Within r2SCAN+U, vanadium oxydifluoride [P1] is found to have an elastic constant C24 of 24.3 GPa, an elastic constant C25 of 0.7 GPa, an elastic constant C26 of 2.5 GPa, an elastic constant C34 of -0.7 GPa, an elastic constant C35 of -7.2 GPa and an elastic constant C36 of -3.3 GPa. Within DFT-r2SCAN, TiVIrAl [F-43m] is found to have an elastic constant C11 of 318 GPa, an elastic constant C12 of 131 GPa and an elastic constant C44 of 141 GPa.